Crystal & Space group & Functional & Remark & ε$_{s}$ & experimental value \\
\hline
Mg(VO)$_{2}$(PO$_{4}$)$_{2}$ & P2$_{1}$/c & r²SCAN+U and HSE06 & - & 8.7 & - \\
SrSeO$_{3}$ & Pnma & DFT-r2SCAN & - & 11.1 & - \\
Dy2OS2 & Pnma & DFT-r2SCAN & - & 16.5 & - \\
SrTiO$_{3}$ & P2$_{1}$/m & r²SCAN+D3(BJ)-ATM & - & 9.9 & SrTiO3 (cubic, Pm-3m): static permittivity 300 \\
orthorhombic SiSe$_{2}$ & - & r²SCAN and r²SCAN+rVV10 & - & 6.0 & - \\
NiPS4 & P-1 & r²SCAN+rVV10 and PBEsol+U & - & 9.8 & - \\
CsLaO$_{2}$ & P6$_{3}$/mmc & r²SCANh & - & 19.7 & - \\
TeSO$_{4}$ & Cc & DFT-r2SCAN & - & 16.5 & - \\
Ba$_{2}$NiTe$_{4}$O$_{10}$Cl$_{2}$ & P$\bar{1}$ & r²SCAN+U and HSE06 & - & 15.9 & - \\
In3YSb2Se6 & Cm & DFT-PBEsol & doubtful & 57.9 & - \\
ZnGa$_{2}$Te$_{3}$Se & P1 & r²SCAN and r²SCAN+rVV10 & - & 11.3 & - \\
AuBiW$_{2}$O$_{8}$ & I$\bar{4}$ & DFT-PBEsol & - & 31.0 & - \\
Ag2GeSe2S & Cmc21 & r²SCAN and r²SCAN+rVV10 & - & 11.8 & - \\
hexagonal Mg$_{3}$BN$_{3}$ & - & DFT (LDA) & - & 9.1 & - \\
Mg30CdZnO32 & P4/mmm & r²SCANh & - & 10.3 & - \\
MgGe(PO4)2 & C2/m & DFT-r2SCAN & - & 8.5 & - \\